Calculated properties

B2 Ni3 Sm1 (P6/mmm) / PBEsol+SOC (remark: another spin order may be lower) / total magnetic moment: 5.81 μB per formula unit
In2 Pt1 Sr8 (C2/m) / DFT-r2SCAN / magnetic moment per formula unit: 0.56 μB